Calculated properties

At the DFT-PBEsol level, willemite-II Si$_3$N$_4$ in I$\bar{4}$3d shows a cell volume (Z = 4) of 271.3 Å³.
According to DFT (r2SCAN), Na$_6$TeO$_6$ in P2$_1$/c has a cell volume (26 atoms) of 336.2 Å³.
According to vdW-DF-cx, zinc-blende ZnS has a cell volume of 155.1 Å³, a number of formula units Z of 4 and a volume per atom of 19.39 Å³.
At the MACE-MPA-0 (machine-learned potential) level, CrV$_5$ in Cmmm shows a cell volume (Z = 2) of 155.1 Å³.